Calculations on distorted inverse spinel LiCuVO4 with r²SCAN yield an elastic constant C11 of 223 GPa, an elastic constant C12 of 80.1 GPa, an elastic constant C13 of 71.9 GPa, an elastic constant C22 of 266 GPa, an elastic constant C23 of 76.4 GPa and an elastic constant C33 of 95.6 GPa.

Calculations on the Sb(01-12)/SnS2 monolayer contact with r2SCAN+rVV10 yield a W_ad (unrelaxed) of 0.366 J m-2 and a contact work function of 4.369 eV.

With r²SCAN, we obtain for a (0 1 1)-oriented Mn3Co surface (Immm, #71) (terminated by Mn over Mn and Co) a vacuum work function of 3.93 eV.

With HSE06+D3(BJ), we obtain for In2Ga2STe3 (Pm, #6) a formation energy from the elements of -0.43 eV per atom.

With r2SCAN+rVV10, we obtain for Cs3Mg2Br7 (I4/mmm, #139) a formation energy from the elements of -1.91 eV per atom.

With r²SCAN, we obtain for Al6Pb5 (R-3c, #167) a ρ_calc of 6.700 g/cc, a mean nearest-neighbour distance of 2.776 Å, an a of 12.63 Å, a c lattice constant of 12.89 Å and a mean first-shell distance ⟨R⟩ for the Pb site of 2.873 Å.

Calculations on a (0 1 0)-oriented YSc3(BO3)4 surface (P-1, #2) (terminated by 2 O over YScB2O2, from the bulk band edges) with r²SCAN yield a conduction band minimum below the vacuum level of 2.39 eV.

With r²SCAN, we obtain for a (0 0 1)-oriented Ni2Pt surface (C2/m, #12) (terminated by half a layer of Ni over Ni and Pt) a displacement of surface nickel atoms away from the middle of the slab of -0.29 Å.

With PET-OMAD-S (machine-learned potential), we obtain for MgGa2 (Fd-3m) a lowest optical phonon frequency at Γ (imaginary shown as negative) of 48.27 cm^-1.

Calculations on I-42d MgGeP2(101) on F-43m AlAs(110) with r2SCAN+rVV10 with HSE06 band edges yield a hole barrier from MgGeP2 into AlAs of 0.03 eV and an electron barrier from AlAs into MgGeP2 of 0.13 eV.

Calculations on the Vac_Se defect in AgCu2TaSe4 (P-42m, #111) (optimal growth conditions for forming the defect) with r2SCAN+rVV10 with HSE06 band edges yield a formation energy (charge +1, Fermi level at VBM) of 2.95 eV, a formation energy (charge 0, Fermi level at VBM) of 3.00 eV, a formation energy (charge -1, Fermi level at VBM) of 4.89 eV and a formation energy (charge -2, Fermi level at VBM) of 7.43 eV.

Calculations on the Ca_Pt defect in PtCoO2 delafossite (with 7.69% calcium) with r2SCAN+SOC yield an electronic DOS in a window of about ±0.4 eV centered on the Fermi energy of 0.127 states/eV per atom.

With r2SCAN+rVV10, we obtain for the 119Sn nuclear gamma resonance (NGR) spectrum of CsLiSnTe2 (C2/m, #12) an isomer shift (IS) at the Sn site relative to CaSnO3 or SnO2 of 3.05 mm/s, a quadrupolar splitting for Sn of 1.31 mm/s, a principal EFG component V_zz at the Sn site of -15.8 ×10²¹ V/m² and a Sn quadrupolar asymmetry parameter η_Q of 0.06.

With r2SCAN shifted to the HSE06 gap, we obtain for AgHgAlF6 (P-31c, #163) a refractive index in the long-wavelength limit of 1.57, an electronic part of the relative permittivity (ε_el) of 2.47, a refractive index at a wavelength of 589 nm of 1.59, a birefringence in the long-wavelength limit of 0.045, a birefringence Δn at 589 nm of 0.048 and a ν_d of 31.

With r2SCAN+U, we obtain for FeSnIrO6 (P-31c, #163) a bulk modulus of 186 GPa.

Calculations on K3H2I3 (C2/m, #12) with r2SCAN+rVV10 yield an energy above the convex hull of 38 meV/atom, an E_coh per atom of 2.71 eV per atom, a ρ_calc of 2.83 g/cc and an E_form (SOC) of -1.223 eV per atom.

With r2SCAN with HSE06 band edges, we obtain for Se vacancy in BaAgSeF (P4/nmm) (in the growth that favours it most) a ΔH_f (E_F = E_VBM + E_g/2) of 1.75 eV.

Calculations on MgZn2IrO6 (R3) with r²SCAN yield an elastic constant C11 of 285 GPa, an elastic constant C12 of 141 GPa, an elastic constant C13 of 112 GPa, an elastic constant C33 of 234 GPa, an elastic constant C44 of 69.2 GPa and an elastic constant C14 of 3.6 GPa.

Calculations on La2In8Al (P4/mmm, #123) with r²SCAN yield a mean net atomic charge of La from Bader analysis of 1.26 e, a mean net atomic charge of In from Bader analysis of -0.38 e and a mean net atomic charge of Al from Bader analysis of 0.54 e.

With r²SCAN, we obtain for Ga2Al2N3Sb (C2, #5) a ρ_calc of 5.191 g/cc, a mean nearest-neighbour distance of 2.025 Å, an a of 10.45 Å, a cell length b of 4.964 Å, a c lattice constant of 4.953 Å and a ∠(a, c) of the conventional cell of 117.2 degrees.

With r²SCAN, we obtain for LaAu2InGe (P4/nmm, #129) a reflectivity (450 nm) of 50 %, a reflectivity (550 nm) of 52 %, a reflectivity (633 nm) of 50 % and a reflectivity (650 nm) of 50 %.

With r2SCAN+rVV10, we obtain for La4YTe7 (Cm) a principal EFG component V_zz at the Y site of -0.32 ×10²¹ V/m² and an Y quadrupolar asymmetry parameter η_Q of 0.42.

With r²SCAN, we obtain for CaBi7Ti6O24 (P1, #1) a conduction-band effective mass of 4.30 m_e.

With r²SCAN, we obtain for NbNiIrGa (I-4m2, #119) an electron occupation of the 4d subshell per niobium atom of 4.3, a Nb 4d-band center vs. E_F (occupied states) of -3.38 eV, an electron occupation of the 3d subshell per nickel atom of 8.8, a Ni 3d-band center vs. E_F (occupied states) of -2.39 eV, an electron occupation of the 5d subshell per iridium atom of 7.9 and an Ir 5d-band center vs. E_F (occupied states) of -3.63 eV.

Calculations on Mg6Ir11B6 (Pmmm) with r²SCAN yield an Ir 5d partial density of states at the Fermi level per eV per Ir atom of 0.22 and a B 2p partial density of states at the Fermi level per eV per B atom of 0.069.

Calculations on YCoRh2Ga4 (R-3m, #166) with r²SCAN yield a N(E_F) of 0.40 per eV per atom.

With r²SCAN, we obtain for Ni4InSn6 (I-42m) a calculated E_g^SOC of 0.00 eV.

Calculations on the Sn_Al defect in LiCd2AlSe4 (I-4, #82) (1 of 5 replaced) with mTASK yield a total magnetic moment per cell of 1 μ_B and a highest spin magnetic moment among all atomic sites of 0.181 μ_B.

Calculations on Y2Ag7Al3 (P2/m, #10) with r²SCAN yield a C_abs/V of a small sphere in water (400–700 nm) of 26 μm²/μm³ and a C_abs/V of a small sphere in water (700–1350 nm) of 5.4 μm²/μm³.

Calculations on As2Se3 (R-3m, #166) with r2SCAN+rVV10 and r2SCAN yield an electron–LO-phonon coupling constant α_e of 0.406, a polaron binding energy for electrons of 7.7 meV, a polaronic electron mass of 0.15 m_e and an effective LO phonon energy ħω_LO of 20 meV.

With r²SCAN, we obtain for ScNpZrO6 (P42nm, #102) an energy above the convex hull of 55 meV/atom, an E_coh per atom of 7.02 eV per atom, a ρ_calc of 6.52 g/cc and an E_form (SOC) of -3.569 eV per atom.

With r²SCAN, we obtain for Pb2Zn3S2Se3 (R3m, #160) a lowest optical phonon frequency at Γ (imaginary shown as negative) of -27.30 cm^-1.